DFT results

Cu<sub>2</sub>Ba<sub>2</sub>TeSF<sub>2</sub> (P4mm)
functional: r²SCAN
E above hull: 20 meV per atom
cohesive energy: 4.55 eV atom⁻¹
volumetric mass density: 5.91 g/cm3
heat of formation with spin-orbit effects included: -2.189 eV atom⁻¹

HfLi<sub>2</sub>Se<sub>3</sub> (C2/m)
functional: r2SCAN+rVV10
E<sub>f</sub>: -1.53 eV atom⁻¹

Co<sub>3</sub>Fe<sub>2</sub>Si (P-3m1)
functional: r²SCAN
modulus of rigidity (G): 122 GPa
E-modulus: 306 GPa

AlGaZnSe<sub>4</sub> (I-4), electrons
functional: HSE06 + spin-orbit coupling
thermoelectric power at 300 K and a carrier density of 1e+18 cm⁻³: -283 uV/K
thermoelectric power at 300 K and a carrier density of 1e+19 cm⁻³: -114 uV/K
thermoelectric power at 300 K and a carrier density of 1e+20 cm⁻³: -31 uV/K

SnCuCa(100) surface (P4/nmm), thickness t = 8.9 Å
functional: r²SCAN
WF: 3.73 eV

MgSe/MgTe<sub>0.375</sub>S<sub>0.625</sub> heterojunction, (001) orientation, at the in-plane lattice constant of MgSe
functional: HSE06 + spin-orbit coupling
conduction band step from MgSe to MgTe0.375S0.625: 0.192 eV
valence band step from MgTe0.375S0.625 to MgSe: -0.930 eV
calculated band gap E<sub>g</sub> of MgSe: 3.52 eV
calculated band gap E<sub>g</sub> of MgTe0.375S0.625: 2.79 eV

Pd<sub>2</sub>Pt<sub>6</sub>B (Fm-3m)
functional: GGA-PBEsol
electronic DOS in a window of about ±0.4 eV centered on the Fermi energy: 1.245 states/eV per atom

BaSiTe3 (C2/m)
functional: GLLB-SC
hole effective mass (harmonic mean over directions): 0.521 mₑ

CuPt<sub>3</sub>Ba<sub>2</sub>Sb<sub>4</sub> (P-4m2)
functional: r²SCAN
calculated band gap: 0.00 eV

Hf<sub>2</sub>InC (hafnium indium carbide) (R3m)
functional: HSE
average volume per atom: 17.7 Å3/atom

GaHfPd<sub>2</sub> (Pmmn)
functional: r²SCAN
mean Bader charge on palladium atoms: -0.86 e
mean Bader charge on hafnium atoms: 1.74 e
mean Bader charge on gallium atoms: -0.01 e

GaRuHfSc (P4mm)
functional: r²SCAN
scandium 3d occupation number per atom: 1.8
barycentre of the filled part of the Sc 3d band referenced to the Fermi energy: -2.38 eV
hafnium 5d occupation number per atom: 3.0
barycentre of the filled part of the Hf 5d band referenced to the Fermi energy: -2.80 eV
ruthenium 4d occupation number per atom: 7.4
barycentre of the filled part of the Ru 4d band referenced to the Fermi energy: -2.77 eV

CaZrO<sub>3</sub> (calcium zirconate) (R3c), electrons
functional: HSE06 + spin-orbit coupling
maximum power factor divided by relaxation time at 300 K with a Seebeck coefficient magnitude of at least 100 μV/K: 12 ×10¹⁰ W/(m K² s)

PdNi<sub>3</sub>TiZrHfAs<sub>4</sub> (Pm)
functional: r²SCAN
nearest-neighbour Ni–As distance: 2.33 Å
nearest-neighbour Pd–As distance: 2.49 Å
nearest-neighbour Ti–As distance: 2.54 Å
nearest-neighbour Zr–As distance: 2.72 Å
nearest-neighbour Hf–As distance: 2.76 Å

Mn2CrTe4 (Imma)
functional: r2SCAN+rVV10
μ_Cr: 3.63 Bohr magnetons

MnAgLa<sub>2</sub>Se<sub>5</sub> (Cmcm)
functional: r²SCAN
magnetic polarization J: 0.22 T
spin polarization of the density of states at the Fermi level: 56 %

ZrSeTe (I212121), +1% uniaxial strain along [010], other dimensions held
functional: evGW0@r2SCAN
calculated direct band gap: 2.728 eV
median optical transition energy E<sub>med</sub>: 5.150 eV

PdK<sub>4</sub>P<sub>2</sub>S<sub>8</sub> (P-1)
functional: r2SCAN+rVV10
E above hull: 0.0 meV per atom
cohesive energy: 3.65 eV atom⁻¹
volumetric mass density: 2.54 g/cm3

CsTlI2Br6 (P-1)
functional: r2SCAN+rVV10
cesium 5p occupation number per atom: 6.0
cesium 5p band centre (filled states only, valence band top at zero): -7.34 eV
thallium 6s occupation number per atom: 1.2
thallium 6s band centre (filled states only, valence band top at zero): -6.24 eV
thallium 6p occupation number per atom: 1.4
iodine 5p occupation number per atom: 4.9

HfCu<sub>2</sub>Te<sub>3</sub> (C2/m), neutral missing tellurium atom, Wyckoff position 4i (0.42, 0, 0.64), Te-rich limit
functional: r²SCAN
remark: ends as Cu on Te's site beside a vacancy of Cu
total moment difference (final − initial): 0.0 Bohr magnetons

La5Au (Cm)
functional: r²SCAN
magnetic moment: 0.03 Bohr magnetons per atom

CaF<sub>2</sub> (calcium fluoride) (Fm-3m), oxygen–oxygen defect pair (O<sub>F</sub>–O<sub>F</sub>)
functional: PBE0
charge-state transition level (2+/+) referenced to the VBM: 2.70 eV
charge-state transition level (+/0) referenced to the VBM: 4.72 eV
charge-state transition level (0/2−) referenced to the VBM: 5.73 eV

ilmenite-type magnesium titanate
functional: r²SCAN
mean linear expansion coefficient α at 100 K: 2.3 ppm/K
mean linear expansion coefficient α at 200 K: 6.2 ppm/K
mean linear expansion coefficient α at 300 K: 8.2 ppm/K
mean linear expansion coefficient α at 400 K: 9.2 ppm/K
mean linear expansion coefficient α at 500 K: 9.7 ppm/K
mean linear expansion coefficient α at 700 K: 10.2 ppm/K
experiment: linear thermal expansion coefficient 9.2 10⁻⁶/K (313 to 673 K, commercial dielectric ceramic grade)

P2Te5 (Fdd2)
functional: r²SCAN
remark: doubtful: it relaxed to a cell whose proportions differ from the given one's by over 8%; without LO-TO splitting
highest optical phonon frequency at Γ: 331 cm^-1

Au<sub>2</sub>La<sub>3</sub>As<sub>4</sub> (C2/m)
functional: r2SCAN+rVV10
remark: metallic, and in good metals electrons carry most of the heat
ratio of bulk to shear moduli (K/G): 2.57
longitudinal sound velocity v<sub>L</sub>: 3.55 km s⁻¹
shear-wave speed c<sub>s</sub>: 1.80 km s⁻¹
mean sound velocity v<sub>m</sub>: 2.01 km s⁻¹
T<sub>D</sub>: 206 K
κ<sub>min</sub>: 0.47 W/m-K

cubic lead magnesium tungstate
functional: r²SCAN
remark: has imaginary modes
phonon ω<sub>min</sub> (imaginary modes negative): -125 cm^-1
maximum phonon frequency: 849 cm^-1

SnPb<sub>5</sub>Te<sub>6</sub> (C2/m)
functional: HSE
calculated band gap: 0.90 eV

NpO<sub>2</sub>H<sub>2</sub>Cl (P2<sub>1</sub>/m)
functional: r²SCAN
nearest-neighbour O–H distance: 0.97 Å
nearest-neighbour Np–O distance: 2.41 Å
nearest-neighbour H–Cl distance: 2.54 Å

ThRu2Si2 (I4/mmm), dilute Ag solute
functional: r²SCAN
remark: it replaces Ru; with a chemical potential of -1.35 eV for the replaced atom
solution enthalpy referenced to the pure solute element: 0.75 eV

Zn<sub>2</sub>RhBaGe (P4/mmm)
functional: r²SCAN
Ba 5d contribution to N(E<sub>F</sub>) in states per eV per Ba atom: 1.26
Rh 4d contribution to N(E<sub>F</sub>) in states per eV per Rh atom: 0.66
Zn 3d contribution to N(E<sub>F</sub>) in states per eV per Zn atom: 0.007
Ge 4s contribution to N(E<sub>F</sub>) in states per eV per Ge atom: 0.014
Ge 4p contribution to N(E<sub>F</sub>) in states per eV per Ge atom: 0.59

In<sub>2</sub>AuSe<sub>4</sub> (I-4)
functional: r2SCAN+rVV10
Im ε<sub>inter</sub> at ħω = 3 eV: 5.1
Im ε<sub>inter</sub> at ħω = 5 eV: 8.3

Ni<sub>5</sub>Fe<sub>2</sub>Cr (I4/mmm)
functional: r²SCAN
μ_Cr: -2.82 Bohr magnetons
μ_Fe: 3.05 Bohr magnetons